Calculated properties

## C2H3CuN4 (space group No. 14)
r²SCAN+rVV10 results
Bader partial charge averaged over Cu sites: 0.67 e
Bader partial charge averaged over C sites: 1.30 e
Bader partial charge averaged over N sites: -1.06 e
Bader partial charge averaged over H sites: 0.32 e

## AgGa2Al2 (space group No. 166)
r2SCAN meta-GGA results
EFG tensor eigenvalue V_zz for Al: 0.13 ×10²¹ V/m²
EFG asymmetry parameter η at the Al site: 0.00
abs(C_Q) for Al: 0.475 MHz
highest pure quadrupole resonance frequency of aluminum: 0.143 MHz

## PtIr (space group No. 59)
r²SCAN+SOC results
V/N: 15 Å3/atom

## VMn2 (space group No. 139)
HSE06 hybrid DFT results
min. optical phonon freq. at Γ (imag. as negative): 173.6 1/cm

## Co2Al (space group P63/mmc)
DFT (PBEsol) results
V/N: 11 Å3/atom

## C5H5ClCuN2O3 (space group No. 15)
r²SCAN+rVV10 results
electron effective mass along [010]: 19 m_0

## LaCoGa (space group No. 62)
r2SCAN meta-GGA results
La 5d PDOS at E_F (states/eV/La atom): 0.53
La 4f PDOS at E_F (states/eV/La atom): 0.083
Co 3d PDOS at E_F (states/eV/Co atom): 0.64
Ga 4s PDOS at E_F (states/eV/Ga atom): 0.019
Ga 4p PDOS at E_F (states/eV/Ga atom): 0.38

## SrCm2O4 (space group No. 63)
r2SCAN meta-GGA results
hole effective mass along a: 4.7 m_0
hole eff. mass (c direction): 8.3 m_0
hole effective mass along the b axis: 24 m_0

## Fe3Ni12Pt (space group No. 123)
r2SCAN meta-GGA results
magnetic moment: 1.2 μB per atom

## ordered TiCuGe0.5Si0.5As (space group No. 115)
r2SCAN meta-GGA results
unscreened plasma frequency: 3.06 eV
Fermi-surface rms average of v_F: 4.92 ×10⁵ m/s
resistivity–mean free path product (ρλ): 26.8 ×10⁻¹⁶ Ω m²
plasma frequency along the direction where it is lowest: 1.97 eV
max. plasma freq.: 3.48 eV
ρλ product along the best axis: 21.8 ×10⁻¹⁶ Ω m²

## Mn3Se4 (space group No. 227)
SevenNet-0 (machine-learned potential) results
remark: not the ground state; without LO-TO splitting
ω_max(Γ): 238 1/cm

## ordered Sn0.5Ge2.5Pb (space group No. 25)
DFT (PBEsol) results
V/N: 28 Å3/atom

## B2 RhAl (space group Pm-3m)
OFR2 results
length of lattice vector a: 2.973 Å
experimental value: a = 2.981 Å (B2)

## wolframite-type gallium orthotantalate, free carriers (electrons)
r²SCAN with spin–orbit coupling results
Seebeck coefficient S at T = 900 K and doping concentration 1e+18 cm⁻³: -754 uV/K
Seebeck coefficient S at T = 900 K and doping concentration 1e+19 cm⁻³: -556 uV/K
Seebeck coefficient S at T = 900 K and doping concentration 1e+20 cm⁻³: -360 uV/K
Seebeck coefficient S at T = 900 K and doping concentration 1e+21 cm⁻³: -176 uV/K

## Pd2AuTe4 (space group C2/m)
r²SCAN+rVV10 results
interband contribution to ε_2 at 0.5 eV: 97
interband contribution to ε_2 at 0.75 eV: 58
interband contribution to ε_2 at 1 eV: 41
interband contribution to ε_2 at 1.25 eV: 40
interband contribution to ε_2 at 1.5 eV: 30
interband contribution to ε_2 at 2 eV: 15

## RbBr6Cl (space group No. 1)
r²SCAN+rVV10 results
E_above_hull: 59 meV/atom
cohesive energy E_c: 1.91 eV atom⁻¹
volumetric mass density: 3.47 g cm⁻³

## Al4GeS7 (space group No. 31)
r2SCAN meta-GGA results
c_v at 298 K: 0.629 J/(g K)

## La2Rh3Ge (space group No. 166), (11-23)-oriented surface
DFT (PBEsol) results
specific surface energy: 1.4 J m⁻²

## Fe3Co3Rh2 (space group No. 38)
r2SCAN meta-GGA results
magnetic moment: 2.1 μB per atom

## H3PS4 (space group No. 8)
rev-vdW-DF2 results
remark: doubtful
CBM effective mass: 1.29 m_0

## copper sulphate (CuSO4) (space group No. 62), (011)-oriented surface
r2SCAN meta-GGA results
specific surface energy: 0.4 J m⁻²

## Hf2N2S (space group No. 71), substitutional F on the S site (F_S)
r²SCAN with HSE06 band edges results
zero-phonon transition energy for hole capture by the q = 0 defect: 2.45 eV
Franck–Condon relaxation energy on hole trapping by the 0 charge state: 0.77 eV
mean phonon energy E_ph for capture of a hole by the 0 charge state: 40 meV
lower-bound Huang-Rhys factor for capture of a hole by the defect with charge 0: 19.3
classical energy barrier for hole capture by multiphonon emission at charge 0: 0.91 eV
luminescence peak if a centre of charge 0 captures a hole radiatively: 1.67 eV

## Zr2S3 (space group No. 12), neutral S vacancy defect (v_S) (site 2 of 2), 30-atom simulation cell, S-rich chemical potentials
r²SCAN+D3(BJ)-ATM results
formation energy: 4.1 eV

## CaRuF6 (space group No. 12)
HSE06 hybrid DFT results
calculated minimum direct band gap: 2.65 eV